Computed values

Calculations on Ge solute in (001)-oriented Si (−2.3% strain) in contact with Sb at Δμ = −0.12 eV with r2SCAN yield a surface energy γ of 0.453 J/m2, a chemical potential Δμ at clearing of -1.01 eV, a distance in chemical potential to a phase boundary of 0.89 eV and an E_seg of -0.0448 eV.